Within r2SCAN with spin–orbit coupling, mobile holes (h⁺) in vysotskite (PdS) (remark: The undoped crystal's own electrons and holes change the coefficient by 10 μV/K or more up to 10¹⁹ per cm³ at 300 K, up to 10²⁰ at 600 K and up to 10²¹ at 900 K, and the second set's often at heavier doping and lower temperature too. Those values, of which some even have their sign reversed, hang on the gap, and on giving electrons and holes the same relaxation time. r2SCAN usually makes a gap too narrow. HSE06 gives these bands a gap of 0.87 eV) is found to have a Seebeck coefficient S at T = 900 K and doping concentration 1e+18 cm⁻³ of -102 μV K⁻¹, a Seebeck coefficient S at T = 900 K and doping concentration 1e+19 cm⁻³ of -97 μV K⁻¹, a Seebeck coefficient S at T = 900 K and doping concentration 1e+20 cm⁻³ of -29 μV K⁻¹ and a Seebeck coefficient S at T = 900 K and doping concentration 1e+21 cm⁻³ of 194 μV K⁻¹.
Within r²SCAN, intermetallic Ba2PdAl2 (R-3m) is found to have a net magnetization of 0.00 μ_B/atom.
Within r²SCAN, scandium chromium zirconium sulfide (Sc2CrZrS6) (R3) is found to have an average Sc Bader charge of 1.87 e, an average Cr Bader charge of 1.33 e, an average Zr Bader charge of 2.14 e and an average S Bader charge of -1.20 e.
Cu2MoO4 (Fd-3m) was studied in r2SCAN shifted to the HSE06 gap, where its optical absorption coefficient for vertical transitions at a wavelength of 589 nm equals 9.9 per μm and its photovoltaic efficiency limit of a 0.5 μm film from direct optical transitions equals 22.9 %.
Within PBEsol, intermetallic AuGa (Pnma) is found to have a net magnetization of 0.00 μ_B/atom.
Na2Cu2PuTe4 (C2/m) was studied in r2SCAN+rVV10, where its size of the spin moment per plutonium atom with spin-orbit interaction included equals 4.48 μ_B.
Within r2SCAN+rVV10 with HSE06 band edges, fluorite CaF2 (110)/orthorhombic ZnSiN2 (010) is found to have a valence band step from the substrate to the film of -3.60 eV and a conduction band step from the substrate to the film of 1.02 eV.
CrRh6Al (P4/mmm) was studied in r²SCAN, where its Cr-3d N(EF) per eV per Cr atom equals 1.05, its Rh-4d N(EF) per eV per Rh atom equals 0.81 and its Al-3p N(EF) per eV per Al atom equals 0.099.